Computed values

InVTi2 (P4/mmm, #123) was studied in r²SCAN+rVV10, where its conventional cell volume equals 68.80 Å³ and its number of atoms in the cell equals 4.

hafnium monosulfide (P63/mmc, #194) was studied in rev-vdW-DF2, where its unit cell volume equals 137.1 Å³ and its number of atoms in the cell equals 8.

Ag3Sr2BaO6 (C2/m, #12) was studied in HSE06, where its volume of the unit cell equals 372.2 Å³, its number of formula units Z equals 2 and its volume per atom equals 15.51 Å³.

Within PBEsol, ordered Hf0.5Zr2.5Ru2 (P4/mmm, #123) is found to have a cell volume V (10 atoms) of 178.1 Å³.

Sn5SiN8 (Pm) was studied in HSE06, where its conventional cell volume equals 213.3 Å³ and its number of atoms in the cell equals 14.

Within r2SCAN, Al6Cu6Li (Immm, #71) is found to have a unit-cell volume of 357.8 Å³, a number of atoms in the cell of 26 and a volume per atom of 13.76 Å³.

rutile magnesium fluoride (P42/mnm, #136) was studied in PET-MAD-S 1.6 (machine-learned potential), where its conventional cell volume (Z = 2) equals 64.80 Å³ and its volume per atom equals 10.80 Å³.

RbKH2Cl4 (I422) was studied in PET-OMat-S+D3(BJ) (machine-learned potential), where its unit-cell volume equals 396.5 Å³ and its number of formula units Z equals 2.